Simulation summary

crystal, method, result
1L-ZrS2 in contact with ZrC(100), r2SCAN+rVV10, unrelaxed work of separation W_sep 1.057 J/m2; interfacial spacing 2.819 angstrom; WF of the contact 3.905 eV; vacuum-level shift ΔE_vac upon sheet adsorption 1.291 eV
1L-Sb2Te3 in contact with 1T-TaSe2, r2SCAN+rVV10, unrelaxed work of separation W_sep 0.293 J/m2; interfacial spacing 3.38 angstrom; WF of the contact 4.85 eV